First-principles data

- CdRhNiPb [No. 216]: HSE density of states within about 0.2 eV of the Fermi energy 0.481 states/eV per atom, Fermi-surface average of vF 7.185 10⁵ m/s
- Sr2CoGe [No. 160]: SG4 density of states within about 0.2 eV of the Fermi energy 1.035 states/eV per atom
- Nb5GaSn2 (010) surface [No. 15], film thickness 10.6 Å: HSE density of states within about 0.2 eV of the Fermi energy 0.663 states/eV per atom
- LuCuBi2 [No. 129], using the LuCuSb2 cell parameters: r²SCAN+SOC density of states within about 0.2 eV of the Fermi energy 0.232 states/eV per atom
- SnWMoS6 [No. 156]: HSE density of states within about 0.2 eV of the Fermi energy 0.169 states/eV per atom
- PtNi2Zn [I-4m2]: LDA (VWN) density of states within about 0.2 eV of the Fermi energy 1.260 states/eV per atom, Fermi-surface average of vF 2.039 10⁵ m/s, spin polarisation near the Fermi level -46.37 %, maximum local spin moment 0.452 Bohr magnetons
- Sc6Sn2As [No. 189]: r²SCAN density of states within about 0.2 eV of the Fermi energy 1.128 states/eV per atom
- WRuAl2 [No. 40]: r²SCAN+D3(BJ)-ATM (remark: doubtful) density of states within about 0.2 eV of the Fermi energy 0.513 states/eV per atom
- kotulskite (PdTe) [P63/mmc]: LDA density of states within about 0.2 eV of the Fermi energy 0.495 states/eV per atom, Fermi-surface average of vF 5.968 10⁵ m/s, G_Hill 26.69 GPa, isotropic Young's modulus in the Voigt–Reuss–Hill (VRH) scheme 74.57 GPa, single-crystal elastic constant C11 156.1 GPa, single-crystal elastic constant C12 115.8 GPa
- CaAuAgGe2 [I-4m2]: HSE density of states within about 0.2 eV of the Fermi energy 0.263 states/eV per atom
- Pt4Pd3Al [I4/mmm]: LDA density of states within about 0.2 eV of the Fermi energy 1.116 states/eV per atom
- TiV2Si6 [No. 21]: r²SCAN density of states within about 0.2 eV of the Fermi energy 0.312 states/eV per atom
- CoRu2Sb [No. 225]: GGA-PBEsol density of states within about 0.2 eV of the Fermi energy 1.048 states/eV per atom, Fermi-surface average of vF 2.118 10⁵ m/s, spin polarisation near the Fermi level -41.56 %, G_Hill 85.51 GPa, isotropic Young's modulus in the Voigt–Reuss–Hill (VRH) scheme 228.8 GPa, single-crystal elastic constant C11 313.9 GPa
- L21 TiMn2Ge (110) surface, film thickness 8.2 Å: BEEF-vdW (remark: doubtful) density of states within about 0.2 eV of the Fermi energy 0.800 states/eV per atom, spin polarisation near the Fermi level -50.63 %, maximum local spin moment 2.323 Bohr magnetons
- ZrNbRu2 [No. 225]: r²SCAN density of states within about 0.2 eV of the Fermi energy 0.844 states/eV per atom, Fermi-surface average of vF 3.709 10⁵ m/s, Drude ħω_p (rms average over x, y and z) 4.833 eV, orientationally averaged ρλ figure of merit 10.74 10⁻¹⁶ Ω m²
- La4Ir3Cu [No. 25]: r²SCAN density of states within about 0.2 eV of the Fermi energy 0.565 states/eV per atom